Calculations on intermetallic Y3Zn9In2 [Immm] with r²SCAN yield a unit cell volume (Z = 2) of 526.4 Å³. Calculations on Bi2Ca4Te3Br2 [P-3m1] with optB86b-vdW yield a unit-cell volume (Z = 1) of 370.6 Å³ and a volume per atom of 33.69 Å³. Calculations on MgV2B6 (magnesium vanadium boride) [P6/mmm] with PET-OMat-S (machine-learned potential) yield a cell volume (9 atoms) of 74.33 Å³ and a volume per atom of 8.259 Å³. Calculations on BeB2C2 [Pnnm] with HISS yield a cell volume (10 atoms) of 73.78 Å³. With r²SCAN+rVV10, we obtain for Cd2SSe [R-3m] a cell volume (hexagonal axes) of 255.4 Å³, a number of formula units Z of 3 and a volume per atom of 21.28 Å³. Calculations on CaScMg7Sn [P4/mmm] with r²SCAN yield a unit cell volume (Z = 2) of 486.4 Å³. With r²SCAN+rVV10, we obtain for gallium oxyhydroxide [P2_1/m] a volume of the conventional unit cell (8 atoms) of 69.20 Å³ and a volume per atom of 8.650 Å³. With r²SCAN+rVV10, we obtain for Na2Cd [Ibam] a cell volume V (36 atoms) of 1082 Å³ and a volume per atom of 30.06 Å³.